{"formula": "AlPO4", "sg": "P21", "case": "holes", "xc": "r2SCAN with spin–orbit coupling", "Seebeck coefficient at 300 K (doping 1e+18 per cm³) [μV/K]": 713, "Seebeck coefficient at 300 K (doping 1e+19 per cm³) [μV/K]": 515, "Seebeck coefficient at 300 K (doping 1e+20 per cm³) [μV/K]": 317, "Seebeck coefficient at 300 K (doping 1e+21 per cm³) [μV/K]": 127}
{"formula": "tetragonal potassium chlorostannate", "case": "n-type conduction", "xc": "HSE06 with spin–orbit coupling", "Seebeck coefficient at 300 K (doping 1e+18 per cm³) [μV/K]": -421, "Seebeck coefficient at 300 K (doping 1e+19 per cm³) [μV/K]": -229, "Seebeck coefficient at 300 K (doping 1e+20 per cm³) [μV/K]": -78}